Calculated properties

* BaMnSbBi in I4/mmm: PET-OMat-S (machine-learned potential) cell volume (Z = 4) 511.7 Å³
* TiCo5 in F-43m: PBEsol (remark: doubtful) cell volume 273.3 Å³, number of formula units Z 4, volume per atom 11.39 Å³